r2SCAN with HSE06 band edges run on Al/In2AsP(001) interface (remark: this method failed a lab check: a barrier's change between two contacts on one III–V crystal; this method failed a lab check: a barrier's change between two nitrides or other such compounds on Si or Ge) finished: Schottky barrier to the valence band = 0.82 eV
r2SCAN with HSE06 band edges run on film of crystalline HfN on a-HfSiO4, interfacial oxygen 4.5 nm⁻² (remark: a learned potential made the glass; doubtful) finished: Schottky barrier to the valence band = 4.605 eV
r2SCAN with HSE06 band edges run on Sc/CdTe(001) interface (remark: this method failed a lab check: a barrier's change between two contacts on one III–V crystal; this method failed a lab check: a barrier's change between two nitrides or other such compounds on Si or Ge) finished: Schottky barrier to the valence band = 1.40 eV
r2SCAN with HSE06 band edges run on crystalline TaWC2 on amorphous HfO2 with 2 O/nm² between them (remark: a learned potential made the glass; doubtful) finished: Schottky barrier to the valence band = 3.025 eV
r2SCAN with hybrid band edges run on amorphous Al0.7Mg0.3O1.35 on GaN (remark: a learned potential made the glass) finished: valence-band offset ΔEv (barrier for holes from GaN into Al0.7Mg0.3O1.35) = 1.824 eV
r2SCAN with HSE06 band edges run on film of Al3Ir on a-SiO2 (remark: a learned potential made the glass; doubtful) finished: Schottky barrier to the valence band = 5.343 eV
r2SCAN with HSE06 band edges run on crystalline Pd on amorphous HfO2 (remark: a learned potential made the glass; doubtful) finished: Schottky barrier to the valence band = 2.894 eV
r2SCAN with HSE06 band edges run on film of crystalline Nb3Sc on a-Al2O3, interfacial oxygen 4.5 nm⁻² (remark: a learned potential made the glass; doubtful) finished: Schottky barrier to the valence band = 4.974 eV
r2SCAN+rVV10 with HSE06 band edges run on film of cubic FeNi3(100) on cubic CsPbF3(100) (remark: this method failed a lab check: a barrier's change between two metals on one substrate) finished: Schottky barrier to the valence band = 1.27 eV
r2SCAN with HSE06 band edges run on film of CoHf on a-SiO2 (remark: a learned potential made the glass; doubtful) finished: Schottky barrier to the valence band = 5.542 eV
r2SCAN with HSE06 band edges run on film of crystalline MoPd on a-HfSiO4 (remark: a learned potential made the glass; doubtful) finished: Schottky barrier to the valence band = 4.289 eV
r2SCAN with hybrid band edges run on amorphous La0.8Al0.2O1.5 on GaN (remark: a learned potential made the glass) finished: valence-band offset ΔEv (barrier for holes from GaN into La0.8Al0.2O1.5) = 0.501 eV
r2SCAN with HSE06 band edges run on film of crystalline IrTa on a-Al2O3, interfacial oxygen 2 nm⁻² (remark: a learned potential made the glass; doubtful) finished: Schottky barrier to the valence band = 4.029 eV
r2SCAN with hybrid band edges run on GaN channel with an a-La0.6Be0.4O1.3 dielectric (remark: a learned potential made the glass) finished: valence-band offset ΔEv (barrier for holes from GaN into La0.6Be0.4O1.3) = 0.847 eV
r2SCAN with hybrid band edges run on GaN channel with an a-BeZrO3 dielectric (remark: a learned potential made the glass) finished: valence-band offset ΔEv (barrier for holes from GaN into BeZrO3) = 1.187 eV
r2SCAN with HSE06 band edges run on crystalline HfTaN2 on amorphous HfO2 with 4.5 O/nm² between them (remark: a learned potential made the glass; doubtful) finished: Schottky barrier to the valence band = 3.626 eV